Calculated properties

## NiCuAl₂ (space group P4/mmm)
PBEsol results
wavenumber of the lowest-lying optical phonon at the Brillouin zone centre (negative if imaginary): 152.1 1/cm
phonon-limited basal-plane resistivity at 300 K: 5.779 μΩ·cm
c-axis ρe-ph at 300 K: 6.391 μΩ·cm
electron-phonon coupling strength λ: 0.236
electronic mean free path at T = 300 K: 22.09 nm

## delafossite CuGaO2 (space group R-3m)
PBEsol results
wavenumber of the lowest-lying optical phonon at the Brillouin zone centre (negative if imaginary): 130.6 1/cm
mean phonon thermal conductivity κph at a temperature of 300 K: 27.75 W/m-K
lattice thermal conductivity perpendicular to the c axis at 300 K: 20.90 W/m-K
direction-averaged lattice contribution to the thermal conductivity at 300 K with every element isotopically pure: 28.25 W/m-K